{"formula": "orthorhombic Sn2CdS3", "sg": "Cmcm", "xc": "r2SCAN+rVV10", "unit cell volume (24 atoms) [Å³]": 550.9}
{"formula": "trigonal Al3NP2", "sg": "P3m1", "xc": "PET-OMat-S (machine-learned potential)", "unit cell volume (6 atoms) [Å³]": 103.1}
{"formula": "orthorhombic Zn2CaBaGe2", "sg": "Imm2", "xc": "PET-OMat-S (machine-learned potential)", "unit cell volume (24 atoms) [Å³]": 615.0}
{"formula": "SrCa3Si8", "sg": "C222", "xc": "r2SCAN meta-GGA", "unit cell volume [Å³]": 507.6, "number of atoms in the cell": 24}
{"formula": "trigonal Ni4NbTa", "sg": "P-3m1", "xc": "PET-OMat-S (machine-learned potential)", "unit cell volume [Å³]": 155.2, "number of formula units Z": 2}
{"formula": "monoclinic ZrTl4Te4", "sg": "C2/m", "xc": "r2SCAN meta-GGA", "unit cell volume [Å³]": 626.9, "number of formula units Z": 2}
{"formula": "monoclinic MnOF2", "sg": "Cc", "xc": "r2SCAN+U", "unit cell volume [Å³]": 167.5, "number of formula units Z": 4, "volume per atom [Å³]": 10.47}
{"formula": "CaAsP2", "sg": "P-1", "xc": "HSE06 hybrid DFT", "unit cell volume [Å³]": 169.7, "number of atoms in the cell": 8}
{"formula": "monoclinic LuLa3O6", "sg": "Pm", "xc": "MACE-MPA-0 (machine-learned potential)", "unit cell volume [Å³]": 161.1, "number of atoms in the cell": 10}
{"formula": "BiMgO3", "sg": "R3", "xc": "r2SCAN meta-GGA", "unit cell volume (hexagonal axes, 30 atoms) [Å³]": 378.0}
{"formula": "In2SnTe", "sg": "I-42d", "xc": "r2SCAN+rVV10", "unit cell volume (Z = 4) [Å³]": 574.1}
{"formula": "monoclinic HfMnCu2S4", "sg": "Pc", "xc": "r2SCAN+rVV10", "unit cell volume [Å³]": 296.2, "number of formula units Z": 2, "volume per atom [Å³]": 18.51}